First-principles data

DFT-r2SCAN gives Cu6MgO8 (Fm-3m) a one-dimensional r.m.s. amplitude of vibration of copper atoms at 298 K of 0.075 Å, a one-dimensional r.m.s. amplitude of vibration of magnesium atoms at 298 K of 0.083 Å and a one-dimensional r.m.s. amplitude of vibration of oxygen atoms at 298 K of 0.083 Å.
DFT-r2SCAN gives SrTaO3 (P4/mbm, no. 127) (remark: metallic, and in good metals electrons carry most of the heat) a B/G of 2.20, a longitudinal sound velocity vL of 6.11 km/s, a transverse elastic wave velocity vt of 3.25 km/s, an average sound velocity of 3.63 km/s, a characteristic Debye temperature Θ of 459 K and an amorphous limit of the lattice thermal conductivity of 1.3 W m-1 K-1.
HSE06+SOC predicts that conduction-band electrons in Rh2MoO6 (P4_2/mnm, no. 136) has a thermoelectric power at 300 K and a carrier density of 1e+18 cm⁻³ of -462 μV K⁻¹, a thermoelectric power at 300 K and a carrier density of 1e+19 cm⁻³ of -266 μV K⁻¹, a thermoelectric power at 300 K and a carrier density of 1e+20 cm⁻³ of -97 μV K⁻¹ and a thermoelectric power at 300 K and a carrier density of 1e+21 cm⁻³ of -47 μV K⁻¹.
DFT-r2SCAN predicts that rock-salt ScP (Fm-3m) has a temperature coefficient of resistivity at 300 K of 0.43 % per K, a 77 K resistivity of 0.90 uOhm cm, a 8 nm wire resistivity at 300 K along the best of three axes of 62 uOhm cm, a current-weighted carrier mean free path ℓ (300 K) of 33 nm, a Drude relaxation time at 300 K of 43 fs and an electronic heat conductivity λe at 300 K by the Wiedemann–Franz–Lorenz law of 47 W m-1 K-1.
DFT-r2SCAN gives Zr6GaSn2 (P-62m, no. 189) a reflectance trough wavelength of 530 nm and a reflectance R(λ_dip) of 38 %.
DFT-r2SCAN gives Zr2Mn3Sn (P63/mmc) a total magnetic moment per atom of 0.00 μ_B/atom.
r2SCAN+rVV10 predicts that ZnAl2Se2S2 (C2, no. 5) has a computed band gap of 3.01 eV.
DFT-r2SCAN gives MgNiAl (Imma, no. 74) (remark: metallic, and in good metals electrons carry most of the heat) a B/G of 1.46, a longitudinal sound velocity vL of 7.05 km/s, a transverse elastic wave velocity vt of 4.22 km/s, an average sound velocity of 4.67 km/s, a characteristic Debye temperature Θ of 569 K and an amorphous limit of the lattice thermal conductivity of 1.4 W m-1 K-1.
MACE-MPA-0 (machine-learned potential) predicts that Y3Sb2S (P-3m1, no. 164) has a ΔEf of -1.41 eV per atom.
r2SCAN+rVV10 predicts that Pb2SbAt (R-3m, no. 166) has a C_abs/V of a small sphere in water (400–700 nm) of 7.3 μm²/μm³ and a C_abs/V of a small sphere in water (700–1350 nm) of 1.3 μm²/μm³.
DFT-r2SCAN predicts that KRbBr2F2 (Cmme, no. 67) (2 + 2 superlattice) has a mean atomic volume of 25.3 Å³ per atom.
PBEsol+D3(BJ) predicts that Cu2HgSiSe4 (I-42m, no. 121) (-3% biaxial strain in the (001) plane) has a mean atomic volume of 21.1 Å³ per atom.